Within PBEsol, PbSn2ZnS4 in Cm (biaxially strained by -1.5% in the (100) plane) is found to have a strain energy of 1.908 meV atom⁻¹ and a ⟨σ∥⟩ (tension positive) of -0.855 GPa.
Within PBEsol, InTe in Fm-3m (+2.4% biaxial strain in the (111) plane) (remark: doubtful) is found to have a strain energy of 6.310 meV atom⁻¹.
rhombohedral WS2 (+1.2% strain applied along the [11-20] axis) was studied in GFN1-xTB (tight binding) (remark: doubtful: it relaxed to a cell whose proportions differ from the given one's by over 8%), where its strain energy equals 1.451 meV atom⁻¹ and its uniaxial stress (tension positive) equals 2.237 GPa.
Co4Rh5Zn in P4/mmm (+2% uniaxial strain along [100], other dimensions held) was studied in PBEsol (remark: doubtful), where its strain energy equals 4.862 meV atom⁻¹.
Within PET-OMAD-S (machine-learned potential), Mg2PbCl6 in P-31m (+3% biaxial strain in the (0001) plane, other dimensions held) is found to have a strain energy of 11.83 meV atom⁻¹ and a ⟨σ∥⟩ (tension positive) of 2.382 GPa.
Within MACE-MPA-0 (machine-learned potential), Fe13Ge3 in Pm-3m (biaxially strained by -0.75% in the (001) plane) is found to have a strain energy of 0.762 meV atom⁻¹ and a ⟨σ∥⟩ (tension positive) of -1.338 GPa.
HgZnSe2 in Cm (-0.75% strain applied along the [11-20] axis) was studied in PET-MAD-S 1.6 (machine-learned potential), where its strain energy equals 0.226 meV atom⁻¹ and its uniaxial stress (tension positive) equals -0.369 GPa.
orthorhombic AgCNS in Pnnm (-2% biaxial strain in the (001) plane) was studied in TM (remark: doubtful: it relaxed to a cell whose proportions differ from the given one's by over 8%), where its strain energy equals 2.256 meV atom⁻¹ and its ⟨σ∥⟩ (tension positive) equals -0.872 GPa.
Within PET-MAD-S 1.6 (machine-learned potential), Pb4SnS4Se in R-3m (+2% (0001) biaxial strain, out-of-plane dimension fixed) is found to have a strain energy of 7.717 meV atom⁻¹ and a ⟨σ∥⟩ (tension positive) of 2.206 GPa.
β-MoGe2 in I4/mmm (+1.6% uniaxial strain along [001], other dimensions held) was studied in SevenNet-0 (machine-learned potential), where its strain energy equals 2.963 meV atom⁻¹ and its uniaxial stress (tension positive) equals 3.664 GPa.
Ag6AsPO8 in R3 (biaxially strained by -1.5% in the (10-10) plane) was studied in HSE06 (remark: doubtful), where its strain energy equals 1.524 meV atom⁻¹ and its ⟨σ∥⟩ (tension positive) equals -0.880 GPa.
vacancy-ordered double perovskite Rb2SnCl6 in Fm-3m (+2% uniaxial strain along [001]) was studied in PBEsol, where its strain energy equals 0.478 meV atom⁻¹ and its uniaxial stress (tension positive) equals 0.273 GPa.
B-Ta2O5 (biaxially strained by +1.5% in the (001) plane) was studied in MACE-MPA-0+D3(BJ) (machine-learned potential), where its strain energy equals 4.415 meV atom⁻¹ and its ⟨σ∥⟩ (tension positive) equals 3.834 GPa.
Within r2SCAN, YTi2N3 in I4/mmm (+2% (001) biaxial strain, out-of-plane dimension fixed) is found to have a strain energy of 13.92 meV atom⁻¹ and a ⟨σ∥⟩ (tension positive) of 9.714 GPa.
alpha-LiIO3 (+1.6% (0001) biaxial strain, out-of-plane dimension fixed) was studied in PBEsol, where its strain energy equals 1.985 meV atom⁻¹ and its ⟨σ∥⟩ (tension positive) equals 1.922 GPa.
Within PET-OMat-S (machine-learned potential), YCo5 in P6/mmm (sheared by +1.5% between the [11-20] and [1-100] axes) is found to have a strain energy of 0.453 meV atom⁻¹ and a tangential stress of 0.696 GPa.
GaAl3As4 in P-43m (+3% (001) biaxial strain, out-of-plane dimension fixed) was studied in PBEsol, where its strain energy equals 19.40 meV atom⁻¹ and its ⟨σ∥⟩ (tension positive) equals 4.263 GPa.
Within PBEsol, K2GeBr4 in C2/m (+1% (001) biaxial strain, out-of-plane dimension fixed) is found to have a strain energy of 0.732 meV atom⁻¹ and a ⟨σ∥⟩ (tension positive) of 0.367 GPa.
Within r2SCAN, Ag3Zn6Ga2BO12 in I222 (+2.25% (010) biaxial strain, out-of-plane dimension fixed) is found to have a strain energy of 11.49 meV atom⁻¹ and a ⟨σ∥⟩ (tension positive) of 6.724 GPa.
Hg3ZnS2Se2 in P3m1 (+0.5% strain applied along the [1-100] axis) was studied in PBEsol, where its strain energy equals 0.058 meV atom⁻¹ and its uniaxial stress (tension positive) equals 0.193 GPa.
A 2D sheet of ScGeBiTe4 (in-plane εxx = εyy = +1%) was studied in PET-MAD-S 1.6 (machine-learned potential), where its strain energy equals 1.300 meV atom⁻¹ and its mean normal membrane stress (tension positive) equals 0.901 N/m.
CaPtAs2O8 in C2/m (biaxially strained by +2% in the (001) plane) was studied in r2SCAN+SOC, where its strain energy equals 4.027 meV atom⁻¹ and its ⟨σ∥⟩ (tension positive) equals 2.473 GPa.
CaCdAsH in P63mc (+1% strain applied along the [11-20] axis) was studied in PBEsol, where its strain energy equals 0.511 meV atom⁻¹ and its uniaxial stress (tension positive) equals 0.839 GPa.
Within r2SCAN, Cd7ZnSeTe7 in R3m (-2% biaxial strain in the (0001) plane) is found to have a strain energy of 6.885 meV atom⁻¹ and a ⟨σ∥⟩ (tension positive) of -1.561 GPa.